DFT results

crystal, space group, theory, C_abs/V of a small sphere in water (400–700 nm) [μm²/μm³], C_abs/V of a small sphere in water (700–1350 nm) [μm²/μm³]
MgZrMo, P4/nmm, DFT-r2SCAN, 12, 4.5
Sc2Pt2Ge3, Cmcm, DFT-r2SCAN, 12, 4.8
TaNiP, Pnma, DFT-r2SCAN, 12, 5.2
Y3NbRu4, P4/mmm, DFT-r2SCAN, 13, 5.5
TaCr2B6, P6/mmm, DFT-r2SCAN, 15, 3.6
YCBr, C2/m, r2SCAN+rVV10, 22, 15
Sr2AgGe, P21/m, DFT-r2SCAN, 24, 5.3
MgTaB4, Immm, DFT-r2SCAN, 17, 6.6